Task: estimate the PBEsol on HSE06 bands result for hole carriers in calcium tin oxide (R-3) (remark: The power factor isn't converged with the carriers' mesh of wavevectors; At their thermal speed the carriers would travel less than 0.5 nm between collisions, so transport in bands, which the calculation assumes, doesn't hold).
Answer: μ_drift (∥ a, 300 K) 2.0 cm²/Vs and 300 K charge-carrier drift mobility parallel to the c-axis 1.2 cm²/Vs